At the DFT (r2SCAN) level, VMo4Si3 (I4/mcm) shows a shear modulus of 134 GPa and a Young's modulus of 340 GPa.
At the DFT (r2SCAN) level, orthorhombic CdZnS2 (Pmn2_1) shows an electron Frohlich coupling of 0.572, an electron polaron binding of 22 meV, an electron polaron mass of 0.20 m_e, a hole Frohlich coupling of 1.23, a hole polaron binding of 48 meV and a mean longitudinal polar phonon of 38 meV.
According to MEAM (force field), the (010) surface of orthorhombic Fe3Al2 (Fdd2) (12.3 Å film) (remark: doubtful: the cells may differ in a second way, such as a distortion that only some of them made, so their differences needn't come from the stated change) has a surface energy of 1.89 J/m2.
According to DFT (r2SCAN), monoclinic Nb6C2O3N (Cm) has a mean distance from N to its 5 nearest neighbours of 2.152 Å and a mean distance from O to its 5 nearest neighbours of 2.193 Å.
At the r2SCAN+rVV10 level, trigonal ZrMo2O8 (P-3m1) shows a hole mass (in the ab plane) of 3.6 m_e and a hole mass (along c) of 4.6 m_e.
At the r2SCAN+rVV10 shifted to the HSE06 gap level, Y4MgSe7 (Cm) shows a refractive index at long wavelengths of 2.66, an electronic permittivity of 7.05, a refractive index at 589 nm of 2.91, a birefringence at long wavelengths of 0.087, a birefringence at 589 nm of 0.166 and an onset of direct absorption at 1 per μm of 2.36 eV.
According to r2SCAN+rVV10, tetragonal Mn2GeSe4 (I-42m) has a distance to the next valence band of its spin of 0.11 eV.
According to WC, cubic Zn3Ge (Pm-3m) (remark: doubtful) has a mean Fermi velocity of 12.47 10⁵ m/s.
According to hybrid DFT (HSE06), orthorhombic CsLi3Y2S5 (Cmcm) has a calculated least direct gap of 3.66 eV and a calculated band gap with spin-orbit coupling of 3.50 eV.
At the r2SCAN+rVV10 with HSE06 band edges level, a film of P-3m1 AgScSe2 (10-10) on P6_3/mmc MoSe2 (0001) shows a valence offset (film less substrate) of -0.365 eV and a conduction offset (film less substrate) of -0.416 eV.
According to r2SCAN+U, delafossite CuFeO2 (R-3m) has a bulk modulus of 159 GPa. As measured, CuFeO2 (R-3m) has a bulk modulus of 156 GPa (delafossite, powder, 3rd-order Birch-Murnaghan fit, high-pressure XRD).
At the r2SCAN with HSE06 band edges level, Nd on Li's site in Li2HfO3 (C2/c) (site 4e at 0 0.24 0.25, in the growth that favours it most) shows a formation energy with Fermi level at valence band top (charge +2) of -6.80 eV, a formation energy with Fermi level at valence band top (charge +1) of -1.73 eV, a formation energy with Fermi level at valence band top (charge 0) of 3.53 eV, a formation energy with Fermi level at valence band top (charge -1) of 9.19 eV, a formation energy with Fermi level at valence band top (charge -2) of 14.86 eV and a formation energy with Fermi level at valence band top (charge -3) of 20.80 eV.
At the DFT (r2SCAN) level, the (001) surface of monoclinic RbTaO3 shows a surface ionization energy of 4.48 eV.
According to r2SCAN+U, monoclinic Ba2V3F10 (C2/m) has a formation energy of -3.49 eV/atom.
According to DFT (r2SCAN), Hf2Zr2C3 (C2/m) has an interband ε2 (0.5 eV) of 23, an interband ε2 (0.75 eV) of 14, an interband ε2 (1 eV) of 16, an interband ε2 (1.25 eV) of 19, an interband ε2 (1.5 eV) of 18 and an interband ε2 (2 eV) of 12.
At the DFT (r2SCAN) level, the (111) surface of cubic CaAu5 (F-43m) (top layer half a plane of Au, then Au and Ca) shows a work function of 4.31 eV.
According to r2SCAN+rVV10, the (001) surface of orthorhombic BiInTe (Pnma) has a surface energy of 0.40 J/m2.
According to DFT (r2SCAN), orthorhombic Fe6NiRh (Cmmm) has a resistivity times mean free path along worst axis of 14.3 ×10⁻¹⁶ Ω m² and a spin polarisation of current of 86 %.
According to r2SCAN+rVV10, cubic Hg3Se2Cl2 (I2_13) has an energy above hull of 0.0 meV/atom, a cohesive energy of 2.05 eV/atom, a density of 7.42 g/cm³ and a formation energy with spin-orbit coupling of -0.586 eV/atom. When it is measured, the density is 7.65 g/cm³ (cubic, X-ray density).
At the r2SCAN+rVV10 level, the (211) surface of tetragonal CaLa2Se4 (I-42d) shows a surface energy of 0.80 J/m2.
According to DFT (r2SCAN), the (051) surface of orthorhombic Li5VP3 (Imm2) (remark: may be polar) has a surface energy of 0.66 J/m2.
At the DFT (r2SCAN) level, tetragonal TiGaPt10P2 (I4/mmm) shows a density of states within about 0.4 eV of the Fermi level of 0.410 states/eV per atom.
According to r2SCAN+U, Li2Fe2Mo3O12 (Pbcn) has a Curie Weiss temperature of -11 K.
According to r2SCAN+rVV10, orthorhombic BaBi5 (Cmmm) has a mean Bader charge (Ba) of 1.20 e and a mean Bader charge (Bi) of -0.24 e.